Calculated properties

- Zn8S6TeSe (Pm): SevenNet-0 (machine-learned potential) volume of the conventional unit cell (16 atoms) 347.0 Å³
- Ag₃PS₃ (R3c, rhombohedral): r²SCAN volume of the conventional unit cell (hexagonal axes, 42 atoms) 888.0 Å³
- Hf₅C (R3̄m, rhombohedral): rev-vdW-DF2 volume of the conventional unit cell (hexagonal axes) 350.5 Å³, number of formula units Z 3
- In2AlAs3 (Cmc21): r2SCAN+rVV10 volume of the conventional unit cell 627.1 Å³, number of atoms in the cell 24